Simulation summary

- Zn2Bi (P6/mmm): PBE unit cell volume 65.77 Å³, number of formula units Z 1
- CaSn2Bi2 (P63/mmc): r2SCAN cell volume V 378.0 Å³, number of atoms in the cell 10
- cubic rubidium tetrahydridoborate (F-43m): r2SCAN unit cell volume 333.4 Å³, number of formula units Z 4
- Y3Ir2AgIn3 (P-62m): r2SCAN unit cell volume 195.5 Å³, number of formula units Z 1
- ordered Mg0.5Cd0.5CoO2 (Pm): PBEsol unit cell volume 99.67 Å³, number of atoms in the cell 8
- Fe3Te4 (Fd-3m): r2SCAN volume of the conventional unit cell (Z = 8) 1409 Å³, volume per atom 25.16 Å³
- chromium monoboride (Cmcm): revPBE+D3 cell volume V (8 atoms) 64.24 Å³
- AgInTe2 (Ima2): r2SCAN volume of the conventional unit cell 1093 Å³, number of formula units Z 8, volume per atom 34.16 Å³
- γ-tritin tetranitride: revPBE+D3(BJ) unit cell volume (Z = 8) 750.1 Å³
- HoCr4Al8 (I4/mmm): r2SCAN unit cell volume 419.4 Å³, number of formula units Z 2, volume per atom 16.13 Å³
- Cu2InAlSSe3 (P1): PBEsol cell volume 174.8 Å³, number of formula units Z 1, volume per atom 21.85 Å³
- Tl3Al3P3SbAs2 (P31m): PBEsol unit cell volume (Z = 1) 309.5 Å³
- Al5Sn (Cmmm): LDA cell volume V (Z = 2) 211.3 Å³
- barium tetraborate (Pmn21): r2SCAN cell volume 212.9 Å³, number of atoms in the cell 24, volume per atom 8.870 Å³
- zinc monoxide (F-43m): Tersoff (force field) unit cell volume 94.33 Å³, number of formula units Z 4, volume per atom 11.79 Å³
- CaBeSi (P63/mmc): r2SCAN conventional cell volume (6 atoms) 113.9 Å³
- YBiO2Se (Cmcm): LDA cell volume (20 atoms) 345.7 Å³, volume per atom 17.28 Å³
- PtTe (R3m): r2SCAN volume of the conventional unit cell (hexagonal axes, Z = 9) 406.5 Å³
- W2TaMo (Ama2): r2SCAN volume of the conventional unit cell 266.8 Å³, number of atoms in the cell 16
- moly disilicide (Fm-3m): PET-OMAD-S (machine-learned potential) volume of the conventional unit cell 194.0 Å³, number of atoms in the cell 12
- Rh3As2 (P-3m1): SevenNet-0 (machine-learned potential) unit cell volume 79.90 Å³, number of atoms in the cell 5
- LaPt2Be2C (I4/mmm): PBEsol unit cell volume 174.4 Å³, number of atoms in the cell 12
- lithium orthothiogermanate (Pnma): B3LYP cell volume V 695.5 Å³, number of formula units Z 4
- A15 Nb3Pt (Pm-3n): r2SCAN unit cell volume (8 atoms) 138.5 Å³
- Ir2ZnAl (P4/mmm): r²SCAN+SOC unit cell volume (Z = 1) 53.75 Å³, volume per atom 13.44 Å³
- scandium sesquioxide (R-3c): PBEsol unit cell volume (hexagonal axes) 345.1 Å³, number of formula units Z 6
- AuCu3-type LuGa3: PBEsol unit cell volume 70.98 Å³, number of atoms in the cell 4
- CsSeO4 (P-1): PBEsol conventional cell volume (12 atoms) 243.6 Å³
- L12 LaPb3 (Pm-3m): rev-vdW-DF2 volume of the unit cell (Z = 1) 125.4 Å³, volume per atom 31.34 Å³
- BaSrIrH5 (P-4m2): r2SCAN unit cell volume (16 atoms) 243.5 Å³
- La11In8Ga12HfO48 (F222): r²SCANh cell volume V (Z = 4) 4285 Å³
- NiCoF2Cl2 (Cmmm): PBE volume of the unit cell (Z = 2) 183.0 Å³, volume per atom 15.25 Å³